According to a photodiode's simulation (drift-diffusion, with HSE06's gap and carriers and r2SCAN's spectrum), In₂Al₃BiSb₄ (space group R3m, No. 160) (wavelength: 940, thickness: 800, diameter: 10, bias: 2.8, gap: HSE06, bands: hse06) has a photodetector bandwidth of 95.66 GHz, a QE at 940 nm of 83 %, a bandwidth × quantum efficiency of 79.20 GHz and a saturation current density J_sat of 35317.9 A/cm².
At the GGA-PBEsol level, Ti₂Co₂Cu (space group Immm, No. 71) shows a softest optical mode frequency at q = 0 (negative if unstable) of 100.5 cm-1.
At the r2SCAN+rVV10 level, RePtS₃Se (space group P3m1, No. 156) (at the lattice parameters of TaPtS₃Se) shows a density of states within about 0.2 eV of the Fermi energy of 0.424 states/eV per atom, a degree of spin polarisation around E_F of 83.29 %, an elastic stiffness c11 of 62.87 GPa, an elastic stiffness c12 of 91.83 GPa, an elastic stiffness c13 of 11.16 GPa and an elastic stiffness c33 of 15.30 GPa.
According to HSE06 hybrid DFT, Lu₄FeZn₃ (space group P4/mmm, No. 123) has a density of states within about 0.2 eV of the Fermi energy of 0.528 states/eV per atom.
At the r2SCAN+rVV10 level, RbPd₂Ge₂ (space group I4/mmm, No. 139) shows a calculated density of 6.23 g/cm3, a decomposition energy ΔE_d (compound minus competing phases) of 92 meV/atom, an E_coh of 3.91 eV per atom and an electronic DOS g(E_F) of 0.44 per eV per atom.
At the GGA-PBEsol level, β-HfMo₂O₈ (space group C2/c, No. 15) (biaxially strained by +2% in the (001) plane, cell otherwise fixed) shows a calculated min. direct gap of 2.946 eV.
At the r2SCAN with HSE06 band edges level, N on the O site in Ba₃ZnPtO₆ (space group R-3c, No. 167) (growth conditions giving the lowest defect formation energy) shows a formation energy (charge 0, Fermi level at VBM) of 3.56 eV and a formation energy (charge -1, Fermi level at VBM) of 5.44 eV.
According to r2SCAN meta-GGA, WBC (space group P2/m, No. 10) (1/1 superlattice) has a formation energy from the elements of 0.08 eV per atom.
At the r2SCAN meta-GGA level, Ba₂AgZn (space group P4/mmm, No. 123) shows a CIELAB lightness L* of 67, a redness (a*) of 2, a CIE 1976 b* coordinate of -14 and a C* of 14.
According to r2SCAN + SOC, orthorhombic RhSi (remark: The undoped crystal's own electrons and holes change the coefficient by 10 μV/K or more up to 10²¹ per cm³ at 300 K, up to 10²¹ at 600 K and up to 10²¹ at 900 K, and the second set's often at heavier doping and lower temperature too. Those values, of which some even have their sign reversed, hang on the overlap, and on giving electrons and holes the same relaxation time. HSE06 gives these bands no gap) has an undoped Seebeck coefficient at 300 K of -16 μV K⁻¹, an undoped Seebeck coefficient at 600 K of -20 μV K⁻¹ and an undoped Seebeck coefficient at 900 K of -20 μV K⁻¹.
According to r2SCAN meta-GGA, a (010) slab of ScGa₂ (space group Cmmm, No. 65) (Ga termination above Sc) has a half the trace of the surface stress tensor (tensile positive) of 2.5 N/m.
According to r2SCAN with HSE06 band edges, H in an interstitial position in In₃GaO₆ (space group Ia-3, No. 206) (growth conditions giving the lowest defect formation energy) has a formation energy (charge +1, Fermi level at VBM) of -1.76 eV and a formation energy (charge 0, Fermi level at VBM) of 0.97 eV.
According to r2SCAN meta-GGA, ScAu5 (space group P-62m) has a formation energy from the elements of -0.42 eV per atom.
At the r2SCAN meta-GGA level, Mg16AgAl12 (space group R3m) shows a DOS at the Fermi level of 0.30 per eV per atom.
At the r2SCAN meta-GGA level, NaLiHg₂F₆ (space group R-3, No. 148) shows an average partial charge on sodium by Bader partitioning of 0.89 e, an average partial charge on lithium by Bader partitioning of 0.92 e, an average partial charge on mercury by Bader partitioning of 1.31 e and an average partial charge on fluorine by Bader partitioning of -0.74 e.
According to r2SCAN meta-GGA, BaCaMg₂Ga₂ (space group P-3m1, No. 164) has a R(450 nm) of 52 %, a R(550 nm) of 46 %, a R(633 nm) of 52 % and a R(650 nm) of 52 %.
At the r2SCAN meta-GGA level, Ti₄GeC₂P (space group P-6m2, No. 187) shows a unit-cell parameter a of 3.144 Å, a unit cell dimension c of 12.15 Å, a calculated density of 5.094 g/cm3, a mean nearest-neighbour distance of 2.264 Å, a shortest bond length from Ge to its first coordination sphere of 2.743 Å and a maximum first-shell Ge–neighbour separation r_max of 2.743 Å.
At the r2SCAN+U+rVV10 level, AgVI3 (space group R-3) shows a V/N of 32.0 Å3/atom.
According to r2SCAN meta-GGA, a (110) slab of AgMg₂GaS₄ (space group Pmn2₁, No. 31) has a surface energy of 0.48 J/m^2.
According to r2SCAN meta-GGA, TiTaB2 (space group Amm2) has a (ρλ)_max (worst transport axis) of 17.5 ×10⁻¹⁶ Ω m².
According to r2SCAN+U, Rb₂U₃WO₁₂ (space group C2/m, No. 12) has a convex hull distance ΔE_hull of 47 meV/atom and a calculated density of 6.32 g/cm3.
At the r2SCAN meta-GGA level, Y3Cu6Ga5 (space group Immm) shows a plasma frequency ω_p of 4.10 eV, a √⟨v_F²⟩ of 4.77 ×10⁵ m/s, a figure of merit ρ_0λ of 15.6 ×10⁻¹⁶ Ω m², a lowest free-carrier plasma energy of 3.57 eV, a max. plasma freq. of 4.46 eV and a figure of merit ρλ along the optimal transport axis of 14.1 ×10⁻¹⁶ Ω m².
At the r2SCAN meta-GGA level, BaLa₂ScO₅ (space group Immm, No. 71) shows a size of the La NMR quadrupolar coupling C_Q of 62.5 MHz, a highest zero-field quadrupole resonance frequency of the La nuclei of 12.9 MHz, an EFG tensor eigenvalue V_zz for Sc of -4.44 ×10²¹ V/m², a Sc quadrupolar asymmetry parameter η_Q of 0.71, a size of the Sc NMR quadrupolar coupling C_Q of 23.6 MHz and a highest zero-field quadrupole resonance frequency of the Sc nuclei of 4.79 MHz.
According to r2SCAN meta-GGA, Nb₂V₄Zn₃C₃ (space group C2/c, No. 15) has an EFG tensor eigenvalue V_zz for Nb of 4.78 ×10²¹ V/m², a Nb quadrupolar asymmetry parameter η_Q of 0.41, a size of the Nb NMR quadrupolar coupling C_Q of 37.0 MHz and a highest zero-field quadrupole resonance frequency of the Nb nuclei of 6.08 MHz.
According to r2SCAN meta-GGA, KNaAl2O(AsO4)2 (space group Pnma) has a constant-volume specific heat capacity at 298 K of 0.650 kJ/(kg K).
According to r2SCAN meta-GGA, the (010) surface of SrPO3F (space group P21/c) (ending in O over O) has an outward shift δz of outer O atoms with respect to mid-slab of -0.11 Å.
At the HSE06 hybrid DFT level, the O 1s core level of Y₃ScO₆ (space group Ia-3, No. 206) shows a core-level-to-VBM binding energy difference of 526.01 eV.
At the r2SCAN meta-GGA level, Cs₂Sn(IO₃)₆ (space group R-3, No. 148) shows a per-atom electron population of the occupied Cs(5p) states of 6.0, a mean energy of the filled cesium 5p states measured from the valence band edge of -5.32 eV, a per-atom electron population of the occupied Sn(5s) states of 0.6, a mean energy of the filled tin 5s states measured from the valence band edge of -7.22 eV, a per-atom electron population of the occupied Sn(5p) states of 0.9 and a mean energy of the filled tin 5p states measured from the valence band edge of -4.72 eV.
According to HSE06 hybrid DFT, InRhF₆ (space group R-3, No. 148) has a high-frequency relative permittivity of 2.63, a real part of the refractive index of 1.62, a double refraction of 0.033, a reflectance in the transparent region below the gap of 0.056 and an electronic dipole polarizability of 8.80 Å³ per formula unit.
At the r2SCAN meta-GGA level, a-Si–Mg–O (27 at.% Si, 9.5 at.% Mg and 63.5 at.% O) (remark: a learned potential made the glass) shows a dielectric constant κ (static) of 5.293.
At the r2SCAN+rVV10 level, Sr2RhIrGe2 (space group Ibam) shows a DOS at the Fermi level of 0.47 per eV per atom.
According to AM05+SOC, Sr₂MnReO₆ (space group Fm-3m, No. 225) (remark: doubtful) has a density of states within about 0.2 eV of the Fermi energy of 0.438 states/eV per atom, a maximum local spin moment of 3.498 μB and a maximum absolute m_orb over all atomic sites of 0.132 μB.